Simulation summary

ZnPd2Ti (Pmmn) was studied in r2SCAN, where its avg. Bader charge (Ti) equals 1.51 e, its avg. Bader charge (Pd) equals -0.83 e and its avg. Bader charge (Zn) equals 0.16 e.
Within r²SCAN+U+rVV10, RhFe2Br8 (Cm) is found to have an avg. Bader charge (Fe) of 1.29 e, an avg. Bader charge (Rh) of 0.71 e and an avg. Bader charge (Br) of -0.41 e.
Within r2SCAN, IrRhMgSc (F-43m) is found to have an avg. Bader charge (Sc) of 1.60 e, an avg. Bader charge (Mg) of 1.60 e, an avg. Bader charge (Rh) of -1.27 e and an avg. Bader charge (Ir) of -1.94 e.
ThNi5 (P6/mmm) was studied in r2SCAN, where its avg. Bader charge (Th) equals 1.72 e and its avg. Bader charge (Ni) equals -0.34 e.
Bi2PdAuO6 (P21/c) was studied in r2SCAN, where its avg. Bader charge (Bi) equals 1.95 e, its avg. Bader charge (Pd) equals 1.31 e, its avg. Bader charge (Au) equals 1.08 e and its avg. Bader charge (O) equals -1.05 e.
Ga4Pd3MgLa2 (P-4m2) was studied in r2SCAN, where its avg. Bader charge (La) equals 1.55 e, its avg. Bader charge (Mg) equals 1.48 e, its avg. Bader charge (Pd) equals -1.14 e and its avg. Bader charge (Ga) equals -0.29 e.
Within r²SCAN+U, Cr2Sr2O7 (C2/m) is found to have an avg. Bader charge (Sr) of 1.68 e, an avg. Bader charge (Cr) of 2.12 e and an avg. Bader charge (O) of -1.08 e.
InIrZr6 (R-3) was studied in r2SCAN, where its avg. Bader charge (Zr) equals 0.72 e, its avg. Bader charge (Ir) equals -2.87 e and its avg. Bader charge (In) equals -1.44 e.
Within r²SCAN+rVV10, HfPu2Na3Se6 (C2/m) is found to have an avg. Bader charge (Na) of 0.86 e, an avg. Bader charge (Pu) of 1.61 e, an avg. Bader charge (Hf) of 2.07 e and an avg. Bader charge (Se) of -1.31 e.
alpha-lithium metaborate was studied in r2SCAN, where its avg. Bader charge (Li) equals 0.90 e, its avg. Bader charge (B) equals 2.42 e and its avg. Bader charge (O) equals -1.66 e.
Ni9MnCr2 (P4/mmm) was studied in r2SCAN, where its avg. Bader charge (Cr) equals 0.84 e, its avg. Bader charge (Mn) equals 0.68 e and its avg. Bader charge (Ni) equals -0.26 e.
Within r2SCAN, Sr3Ni2Rh7 (R-3m) is found to have an avg. Bader charge (Sr) of 1.31 e, an avg. Bader charge (Ni) of 0.05 e and an avg. Bader charge (Rh) of -0.58 e.
francisite-type BiCu3O8Se2Br was studied in r²SCAN+U+rVV10, where its avg. Bader charge (Bi) equals 2.09 e, its avg. Bader charge (Cu) equals 1.21 e, its avg. Bader charge (Se) equals 2.08 e, its avg. Bader charge (Br) equals -0.70 e and its avg. Bader charge (O) equals -1.15 e.
Within r²SCAN+rVV10, Cs3CdI5 (Pnma) is found to have an avg. Bader charge (Cs) of 0.83 e, an avg. Bader charge (Cd) of 0.79 e and an avg. Bader charge (I) of -0.65 e.
Within r²SCAN+rVV10, S24AsBr3 (R3m) is found to have an avg. Bader charge (As) of 1.01 e, an avg. Bader charge (S) of 0.00 e and an avg. Bader charge (Br) of -0.34 e.
Within r²SCAN+rVV10, Sn8Sb4Te3 (C2/m) is found to have an avg. Bader charge (Sn) of 0.46 e, an avg. Bader charge (Sb) of -0.45 e and an avg. Bader charge (Te) of -0.63 e.
Zr5TiRu4 (P4/mmm) was studied in r2SCAN, where its avg. Bader charge (Zr) equals 1.30 e, its avg. Bader charge (Ti) equals -0.02 e and its avg. Bader charge (Ru) equals -1.62 e.
Within r2SCAN, TiLaKO4 (P4/nmm) is found to have an avg. Bader charge (K) of 0.84 e, an avg. Bader charge (La) of 2.12 e, an avg. Bader charge (Ti) of 2.27 e and an avg. Bader charge (O) of -1.31 e.
FeNi2Se6 (C2/m) was studied in r²SCAN+rVV10, where its avg. Bader charge (Ni) equals 0.49 e, its avg. Bader charge (Fe) equals 0.86 e and its avg. Bader charge (Se) equals -0.31 e.
Within r²SCAN+rVV10, C18H12Cl2N2O4 (P-1) is found to have an avg. Bader charge (C) of 0.32 e, an avg. Bader charge (H) of 0.20 e, an avg. Bader charge (O) of -1.22 e, an avg. Bader charge (N) of -1.35 e and an avg. Bader charge (Cl) of -0.29 e.
Within r²SCAN+rVV10, C3H5KO4 (P21/c) is found to have an avg. Bader charge (K) of 0.89 e, an avg. Bader charge (H) of 0.27 e, an avg. Bader charge (C) of 0.92 e and an avg. Bader charge (O) of -1.25 e.
Within r2SCAN, Sr2ZnGa3Ge4 (P-4m2) is found to have an avg. Bader charge (Sr) of 1.42 e, an avg. Bader charge (Zn) of 0.06 e, an avg. Bader charge (Ga) of 0.01 e and an avg. Bader charge (Ge) of -0.73 e.
GaTi2C (R3m) was studied in r2SCAN, where its avg. Bader charge (Ti) equals 1.48 e, its avg. Bader charge (Ga) equals -0.89 e and its avg. Bader charge (C) equals -2.07 e.
Mo4Yb2BaO16 (C2/c) was studied in r2SCAN, where its avg. Bader charge (Ba) equals 1.73 e, its avg. Bader charge (Yb) equals 2.26 e, its avg. Bader charge (Mo) equals 2.75 e and its avg. Bader charge (O) equals -1.08 e.
Within r²SCAN+rVV10, Ag2Y2Te3Se (Cm) is found to have an avg. Bader charge (Ag) of 0.15 e, an avg. Bader charge (Y) of 1.89 e, an avg. Bader charge (Te) of -0.97 e and an avg. Bader charge (Se) of -1.17 e.
Al2Au3 (Pnma) was studied in r2SCAN, where its avg. Bader charge (Au) equals -1.27 e and its avg. Bader charge (Al) equals 1.90 e.
Within r²SCAN+rVV10, Y2SiBr2 (P-3m1) is found to have an avg. Bader charge (Y) of 1.81 e, an avg. Bader charge (Si) of -2.10 e and an avg. Bader charge (Br) of -0.76 e.
Within r2SCAN, La2Rh2Zn (P4/mbm) is found to have an avg. Bader charge (La) of 1.32 e, an avg. Bader charge (Rh) of -1.16 e and an avg. Bader charge (Zn) of -0.33 e.
Sr8ON4 (F-43m) was studied in r²SCAN+rVV10, where its avg. Bader charge (Sr) equals 1.29 e, its avg. Bader charge (O) equals -1.61 e and its avg. Bader charge (N) equals -2.00 e.
Within r2SCAN, AlZn3La2 (Imm2) is found to have an avg. Bader charge (La) of 1.40 e, an avg. Bader charge (Zn) of -0.95 e and an avg. Bader charge (Al) of 0.05 e.
Within r2SCAN, Zn2NiSc (Cmcm) is found to have an avg. Bader charge (Sc) of 1.54 e, an avg. Bader charge (Ni) of -0.91 e and an avg. Bader charge (Zn) of -0.32 e.
Within r²SCAN+U, La9Ni5O19 (Fmm2) is found to have an avg. Bader charge (La) of 2.10 e, an avg. Bader charge (Ni) of 1.29 e and an avg. Bader charge (O) of -1.33 e.